We ran PBEsol+DMFT on Hf3Mn2In (Cmmm) and found that its γ is 16.344 mJ/(mol K²).
We ran r2SCAN+rVV10 on Sr2VS4 (Pnn2) and found that its isochoric heat capacity C_V at T = 50 K is 51.8 J/(mol K), its isochoric heat capacity C_V at T = 100 K is 102.9 J/(mol K), its isochoric heat capacity C_V at T = 200 K is 144.9 J/(mol K), its isochoric heat capacity C_V at T = 298 K is 158.9 J/(mol K), its isochoric heat capacity C_V at T = 600 K is 170.1 J/(mol K) and its isochoric heat capacity C_V at T = 1000 K is 172.9 J/(mol K).